First-principles data

| Formula | Space group | Case | Method | Result |
|---|---|---|---|---|
| Ni2PtSn6 | P-31m | - | r²SCAN | atomic volume 22.4 A^3/atom |
| K4NpPu3O12 | C2/m | - | r²SCAN | energy above hull (E_hull) 32 meV atom⁻¹; cohesive energy per atom 5.44 eV/atom; ρ_calc 7.02 g cm⁻³; formation enthalpy with spin-orbit coupling -2.918 eV/atom |
| Cs2RbLaBr6 | P21/c | - | r2SCAN+rVV10 | mean atoms-in-molecules (AIM) basin volume for Cs 41.0 Å^3; mean atoms-in-molecules (AIM) basin volume for Rb 28.4 Å^3; mean atoms-in-molecules (AIM) basin volume for La 21.5 Å^3; mean atoms-in-molecules (AIM) basin volume for Br 46.0 Å^3 |
| perovskite SrHfS3 | Pnma | electrons | HSE06 + spin-orbit coupling | (PF/τ)_max (300 K) 19 ×10¹⁰ W/(m K² s); (PF/τ)_max (600 K) 46 ×10¹⁰ W/(m K² s); (PF/τ)_max (900 K) 71 ×10¹⁰ W/(m K² s) |
| Gd2NiO4 | I4/mmm | - | HSE | calculated smallest valence-to-conduction band separation at the same k-point 3.48 eV |
| WRhPt6 | I4/mmm | - | r²SCAN | Fermi-level density of states 1.10 per eV per atom |
| SrCa2Sb2 | P-3m1 | - | r2SCAN+SOC | directionally averaged hole effective mass (harmonic mean) 0.499 m_0 |
| Li2PaPuSe4 | P2/m | - | r²SCAN | Pa-6d N(E_F) per eV per Pa atom 0.33; Pa-5f N(E_F) per eV per Pa atom 1.04; Pu-6d N(E_F) per eV per Pu atom 0.16; Pu-5f N(E_F) per eV per Pu atom 1.12; Se-4p N(E_F) per eV per Se atom 0.037 |
| zincblende beryllium polonide | - | (110) face | r²SCAN | surface ionization potential (IP) 4.91 eV |
| Sb4AlN5 | R3m | - | HSE | ΔH_f 0.42 eV/atom |
| Ag2BeGeS4 | I-4 | - | r²SCAN | phonon-induced slope of E_g(T) at room temperature without thermal expansion -0.37 meV/K; band gap ZPR at fixed lattice parameters -118 meV; constant-volume vibrational band-gap renormalisation at room temperature -176 meV |
| SrAmVO4 | I4mm | - | r2SCAN+U | Sr-4d N(E_F) per eV per Sr atom 0.029; Am-6d N(E_F) per eV per Am atom 0.053; Am-5f N(E_F) per eV per Am atom 2.55; V-3d N(E_F) per eV per V atom 0.91; O-2p N(E_F) per eV per O atom 0.13 |
| Ge(TeO3)2 | P21/c | - | r2SCAN shifted to the HSE06 gap | refractive index n (λ → ∞) 1.92; ε_inf 3.67; refractive index at a wavelength of 589 nm 1.96; static electronic birefringence 0.063; Δn(589 nm) 0.070; Abbe coefficient 32 |
| zincblende silver iodide | - | n-type carriers | HSE06 + spin-orbit coupling | thermopower S with 1e+18 carriers/cm³ at 600 K -386 uV/K; thermopower S with 1e+19 carriers/cm³ at 600 K -198 uV/K; thermopower S with 1e+20 carriers/cm³ at 600 K -64 uV/K |
| Fe13Ge2 | P-1 | - | r²SCAN | μ_Ge -0.10 μB |
| Li5La5Si4N12 | P-4b2 | vacant nitrogen site, 8i site, fractional coordinates 0.03, 0.33, 0.81, growth regime where this defect forms most readily | r2SCAN with HSE06 band edges | formation energy ΔE_f with the Fermi level at the center of the bandgap 0.50 eV |
| ZrZnGa | Pnma | - | r²SCAN | ε_2 at 0.5 eV excluding the intraband (Drude) term 33; ε_2 at 0.75 eV excluding the intraband (Drude) term 26; ε_2 at 1 eV excluding the intraband (Drude) term 25; ε_2 at 1.25 eV excluding the intraband (Drude) term 22; ε_2 at 1.5 eV excluding the intraband (Drude) term 19; ε_2 at 2 eV excluding the intraband (Drude) term 18 |
| In0.875Ga0.125P/In0.625Al0.3125Ga0.0625P on GaAs(001) | - | - | HSE06 + spin-orbit coupling | conduction band lineup (In0.625Al0.3125Ga0.0625P measured from In0.875Ga0.125P) 0.434 eV; valence band lineup (In0.875Ga0.125P measured from In0.625Al0.3125Ga0.0625P) 0.248 eV; calculated energy gap of In0.875Ga0.125P 1.493 eV; calculated energy gap of In0.625Al0.3125Ga0.0625P 2.174 eV |
| ScYS3 | R3c | - | GGA-PBEsol | lowest optical-branch frequency at the BZ center (negative for an imaginary mode) 90.83 cm-1; average ε_∞ 7.592; n_avg (long-wavelength limit, mean over directions) 2.755; birefringence (n_e − n_o) 0.001 |
| TlCuMnS2 | I-4m2 | - | r²SCAN | energy above hull (E_hull) 0.0 meV atom⁻¹; cohesive energy per atom 3.70 eV/atom; ρ_calc 6.24 g cm⁻³; formation enthalpy with spin-orbit coupling -0.644 eV/atom |
| In14BiSb | Amm2 | - | r²SCAN | NN In–In separation 3.03 Å; nearest-neighbour In–Sb distance 3.06 Å; nearest-neighbour In–Bi distance 3.14 Å |
| Rb3B6O10Cl | R3m | - | r²SCAN | electron density-of-states effective mass 0.50 m_0; effective DOS N_c (T = 300 K) 9e+18 per cm³; energy of the next conduction band above the lowest one 1.21 eV; effective mass of holes 11 m_0; hole DOS effective mass 19 m_0; N_v at room temperature 2.1e+21 per cm³ |
| Cs3RhF7 | P4/mbm | - | r²SCAN | atomic volume 20.3 A^3/atom |
| ZrF4·3H2O | P-1 | - | r2SCAN+rVV10 | F 2p electron count per atom (filled states) 5.6; centroid of the occupied F 2p PDOS (E_VBM = 0) -2.12 eV |